Simulation summary

r²SCAN with spin-orbit coupling, by independent particles and with the shift to HSE06's gap run on Au₂CuK₃As₂ (C2/m, monoclinic), gap: HSE06, wavelength: 589, thickness: 500 (remark: rough) finished: α at 589 nm with spin–orbit interaction = 13.77 per μm
DFT-PBEsol run on A15 IrMo₃, in the unit cell of Nb₃Ir (remark: without LO-TO splitting) finished: ω_max(Γ) = 204 cm^-1
DFT-HSE06 run on LaPbSbO₆ (P312, trigonal) finished: net magnetic moment μ = 0.00 μ_B/atom
r²SCAN+rVV10 run on Rb3PbSc2O4 (P1) finished: shear modulus G = 12 GPa, E = 31 GPa